First-principles data

| compound | symmetry | system | theory | result |
|---|---|---|---|---|
| Bi2SnIn7 | No. 2 | - | r²SCAN+rVV10 | density of electronic states at εF 0.45 per eV per atom |
| Al2HfO5 | Cmcm | (010) surface, ending in 2 O over 2 Al | r2SCAN | occupied surface-state energy relative to the VBM 0.56 eV; onset of empty surface states below the bulk CB edge 0.52 eV; isotropic surface stress f (tensile positive) 2.0 N/m |